DFT results

| Formula | Method | Remark | Total thermal conductivity (600 K) [W/(m K)] |
|---|---|---|---|
| amorphous W53Y47 | DFT (r2SCAN) | a learned potential made the glass; the alloy has partly unmixed; this method failed its lab check | 7.97 |
| amorphous Cu67W33 | DFT (r2SCAN) | a learned potential made the glass; the alloy has partly unmixed; some cells are partly ordered; this method failed its lab check | 11.8 |
| amorphous W74B26 | DFT (r2SCAN) | a learned potential made the glass; this method failed its lab check | 10.0 |
| amorphous W57B31Nb12 | DFT (r2SCAN) | a learned potential made the glass; this method failed its lab check | 9.49 |